## intermetallic PdPb (space group No. 221)
DFT-PBEsol results
unit cell volume (Z = 1): 39.88 Å³

## hafnium nickel germanide Hf3Ni4Ge4 (space group No. 71)
vdW-DF3-opt1 results
unit cell volume: 318.6 Å³
number of formula units Z: 2
volume per atom: 14.48 Å³

## iron oxide Fe2O3 (space group No. 12)
r2SCANh results
unit cell volume (20 atoms): 218.0 Å³

## potassium yttrium tin oxide KYSn2O6 (space group No. 123)
PET-OMAD-S (machine-learned potential) results
unit cell volume: 130.1 Å³
number of formula units Z: 1

## potassium lithium cerium oxide K2Li6CeO6 (space group No. 148)
DFT-r2SCAN results
unit cell volume (hexagonal axes): 617.0 Å³
number of formula units Z: 3
volume per atom: 13.71 Å³

## intermetallic TiAl3Cu (space group No. 8)
DFT-PBEsol results
unit cell volume: 149.2 Å³
number of formula units Z: 2
volume per atom: 14.92 Å³

## Al2Cu3Hf4Ir2Sn3Ta (space group No. 5)
DFT-r2SCAN results
unit cell volume: 579.0 Å³
number of atoms in the cell: 30

## Au2BrI (space group P42cm)
r2SCAN+D3(BJ) results
unit cell volume: 239.1 Å³
number of atoms in the cell: 8
volume per atom: 29.89 Å³

## Al2Ir3Li2Ru3Sn3Ta5 (space group No. 44)
DFT-r2SCAN results
unit cell volume (36 atoms): 594.7 Å³

## Nb2S7Se3Sn3 (space group No. 8)
rVV10 results
unit cell volume: 733.1 Å³
number of formula units Z: 2

## intermetallic Zn4IrCu (space group No. 139)
DFT-r2SCAN results
unit cell volume: 195.5 Å³
number of atoms in the cell: 12

## magnesium lanthanum mercury phosphide Mg2LaHgP3 (space group No. 194)
DFT-PBEsol results
unit cell volume: 328.8 Å³
number of atoms in the cell: 14

## ruthenium copper silicide RuCu3Si3 (space group No. 1)
DFT-r2SCAN results
unit cell volume (77 atoms): 986.4 Å³
volume per atom: 12.81 Å³

## S2Sc2Se3Te2Y2 (space group No. 2)
r2SCANh results
unit cell volume: 286.8 Å³
number of atoms in the cell: 11

## indium gallium aluminum antimonide InGaAl4Sb6 (space group No. 156)
DFT-PBE results
unit cell volume (12 atoms): 374.1 Å³

## cubic BaO3Os
DFT (LDA) results
unit cell volume: 62.30 Å³
number of atoms in the cell: 5

## palladium selenide Pd16Se7 (space group No. 217)
DFT-r2SCAN results
unit cell volume (Z = 2): 793.0 Å³

## NiAuCu2 (space group R3m)
DFT-PBEsol results
unit cell volume (hexagonal axes, Z = 3): 153.8 Å³
volume per atom: 12.82 Å³

## InGaNAs (space group P3m1)
PET-OMat-S (machine-learned potential) results
unit cell volume (4 atoms): 78.05 Å³
volume per atom: 19.51 Å³

## potassium strontium phosphide KSrP (space group No. 62)
r2SCAN+rVV10 results
unit cell volume: 402.0 Å³
number of atoms in the cell: 12
volume per atom: 33.50 Å³

## B16Bi7Hf12K (space group No. 6)
r2SCAN+rVV10 results
unit cell volume: 582.5 Å³
number of atoms in the cell: 36

## TiMo5 (space group Cmmm)
r2SCAN+SOC results
unit cell volume (12 atoms): 187.2 Å³
volume per atom: 15.60 Å³

## lanthanum rhodium silicide LaRhSi3 (space group No. 42)
MACE-MPA-0 (machine-learned potential) results
unit cell volume (20 atoms): 365.8 Å³
volume per atom: 18.29 Å³

## BaO8P2Si (space group No. 12)
SevenNet-0 (machine-learned potential) results
unit cell volume: 311.6 Å³
number of formula units Z: 2
volume per atom: 12.98 Å³